Computed values

compound, space group, method, remark, calculated onset–gap separation (E_onset − E_gap) [eV], absorption threshold for vertical transitions at α = 10 μm⁻¹ [eV], α_dir(589 nm) [per μm], ideal solar cell efficiency for a 0.5 μm thick absorber with direct absorption only [%]
Bi2CrO6, Aea2, r2SCAN shifted to the HSE06 gap, -, 0.14, 2.92, 0.00, 7.8
Na₃Pr₂SmSe₆, C2/m, r2SCAN+rVV10 shifted to the HSE06 gap, 4f levels left out, 0.74, 3.33, 0.00, 1.9
LaZn₃P₃, P6₃/m, r2SCAN shifted to the HSE06 gap, -, 0.48, 1.95, 11, 19.5
Li3OsCl8, C222, r2SCAN shifted to the HSE06 gap, -, 0.04, 1.89, 13, 29.3